W2Mo2P5As3 (Cm)
functional: PBEsol
unit-cell volume: 367.2 Å³
number of formula units Z: 2

Cu3Au-type InNi3
functional: SevenNet-0 (machine-learned potential)
cell volume V (Z = 1): 52.08 Å³
volume per atom: 13.02 Å³

Y3Zn2Si (P4/mmm)
functional: PBEsol
volume of the unit cell: 128.7 Å³
number of atoms in the cell: 6
volume per atom: 21.46 Å³

AsFe3O7 (R3m)
functional: CHGNet 0.3.0 (machine-learned potential)
cell volume V (hexagonal axes): 421.3 Å³
number of formula units Z: 3

HfZrCu4Al2 (P-6m2)
functional: r2SCAN
volume of the unit cell: 120.9 Å³
number of formula units Z: 1
volume per atom: 15.11 Å³

PbSe2Zn (P4/mmm)
functional: r2SCAN
cell volume (Z = 1): 98.28 Å³
volume per atom: 24.57 Å³

IrPd2 (Pnma)
functional: PBEsol
unit-cell volume: 172.1 Å³
number of atoms in the cell: 12

Ni4W (I4/m)
functional: HSE06
conventional cell volume: 113.0 Å³
number of atoms in the cell: 10